First-principles data

1. AgSiZn$_{5}$ (#123): r²SCAN volume of the conventional unit cell 109.5 Å³, number of formula units Z 1
2. Cu$_{7}$Ge (#225): PET-OMat-S (machine-learned potential) volume of the conventional unit cell (Z = 4) 392.9 Å³
3. SrRh2P2 (I4/mmm): GGA-PBEsol volume of the conventional unit cell (Z = 2) 178.4 Å³
4. Sc4TaPN4 (Immm): GGA-PBEsol volume of the conventional unit cell (Z = 2) 243.1 Å³
5. CaPtNiGa2 (I-4m2): r²SCAN volume of the conventional unit cell 175.0 Å³, number of formula units Z 2
6. SnO2 (P63/mmc): GGA-PBEsol volume of the conventional unit cell (12 atoms) 346.0 Å³
7. HfO$_{8}$PbSiZr (#119): MACE-MPA-0+D3(BJ) (machine-learned potential) volume of the conventional unit cell (Z = 2) 301.2 Å³
8. Nb3Pt4 (I4/mmm): GGA-PBEsol volume of the conventional unit cell 227.3 Å³, number of atoms in the cell 14